Simulation summary

## CaCrO₄ (I4₁/amd)
DFT-PBEsol results
conduction-band effective mass: 1.28 m_0

## Li₂RhIr (Pnma)
r2SCAN+rVV10 results
atomic volume: 13 A^3/atom

## TbOF (R-3m)
DFT (r2SCAN) results
remark: 4f levels left out
calculated direct gap E_g^dir: 5.45 eV

## Pd₃P₂S₈ (P-3m1), temperature: 300
Boltzmann equation in r2SCAN+rVV10 results
directionally averaged lattice thermal conductivity κ_L at 300 K from the r2SCAN phonon BTE: 2.80 W m⁻¹ K⁻¹
smallest principal value of the lattice thermal conductivity tensor at 300 K from the Boltzmann transport equation with r²SCAN: 2.38 W m⁻¹ K⁻¹
ratio of the largest to the smallest principal lattice thermal conductivity at 300 K in r2SCAN with van der Waals interactions: 1.3
mean relative phonon linewidth at 300 K (dispersion-corrected r2SCAN): 0.8 %
ratio of coherence conductivity κ_c to total lattice thermal conductivity κ_L at 300 K (BTE with the r2SCAN functional): 3 %

## Sn₄Te₃Se (Pm-3m)
DFT-PBEsol results
calculated bandgap: 0.0 eV

## SnGeCl₂F₂ (P2₁)
r2SCAN+rVV10 results
atomic volume: 22 A^3/atom

## Ni₂TiAl (Fm-3m)
DFT (r2SCAN) results
ΔH_f: -0.6 eV/atom

## LaAu₂ (P6/mmm)
DFT (r2SCAN) results
crystal density: 12.14 g cm⁻³
atomization energy per atom: 4.48 eV/atom
electronic DOS g(E_F): 0.72 per eV per atom

## ZnMnCl4 (I-4)
r2SCAN+U+rVV10 results
crystal density: 2.87 g cm⁻³
formation energy ΔE_cp relative to the most competing phases: 56 meV per atom

## D022 TiAl₃ (I4/mmm)
DFT-PBEsol results
density of states within about 0.2 eV of the Fermi energy: 0.430 states/eV per atom
mean magnitude of the group velocity on the Fermi surface: 4.644 10⁵ m/s
unscreened plasma energy averaged over polarisation directions: 4.245 eV
bare in-plane plasma frequency ω_p,ab: 4.372 eV
ħω_p,c: 3.980 eV
product of resistivity and electron mean free path, averaged over directions: 14.43 10⁻¹⁶ Ω m²

## hexagonal close-packed Y
DFT (r2SCAN) results
ρλ figure of merit for basal-plane transport: 16.78 10⁻¹⁶ Ω m²
ρ_0 × λ (∥ c): 6.383 10⁻¹⁶ Ω m²

## MgZnO₂ (R3m), ε_[11-20] = +0.75%, uniaxial
DFT-PBEsol results
longitudinal wave velocity of the polycrystalline aggregate: 6.636 km s⁻¹
transverse wave speed c_T in a polycrystalline solid: 3.142 km s⁻¹
Debye temperature derived from elastic moduli: 461.7 K

## LiCaLaSe₃ (Imm2)
r2SCAN+rVV10 results
atomic volume: 26 A^3/atom

## InAsF₆ (R-3)
hybrid DFT (HSE06) results
calculated direct gap E_g^dir: 4.95 eV

## AuNiO₂ (P6₃/mmc)
DFT-PBEsol results
magnetization M: 0.2 Bohr magnetons per atom

## Si(CN2)2 (P-4n2)
DFT-PBE results
crystal density: 1.27 g cm⁻³
atomization energy per atom: 6.08 eV/atom

## RhCd (Pm-3m)
DFT (r2SCAN) results
incompressibility: 154 GPa

## monoclinic Pb3(PO4)2 (C2/c)
r2SCANh results
calculated bandgap: 4.8 eV

## TiCoAuAl (F-43m)
DFT (r2SCAN) results
crystal density: 9.31 g cm⁻³
formation energy ΔE_cp relative to the most competing phases: 119 meV per atom
atomization energy per atom: 4.54 eV/atom
electronic DOS g(E_F): 0.44 per eV per atom

## PdPtGe₂ (Pmc2₁)
LAK results
density of states within about 0.4 eV of the Fermi energy: 0.254 states/eV per atom

## TcCl₂F₂ (P-42₁m)
DFT (r2SCAN) results
crystal density: 3.64 g cm⁻³
formation energy ΔE_cp relative to the most competing phases: 24 meV per atom
atomization energy per atom: 3.78 eV/atom

## W2S3Te (R3m), Cl substituting for S (site 3 of 3), 16.7% Cl
rev-vdW-DF2 results
calculated HOMO-LUMO energy gap ΔE_HL: 0.000 eV

## Hf₃Si₃N₈ (R3)
HSE06@PBE results
calculated bandgap: 4.1 eV

## K₃PS₄ (I-43m)
hybrid DFT (HSE06) results
calculated direct gap E_g^dir: 3.90 eV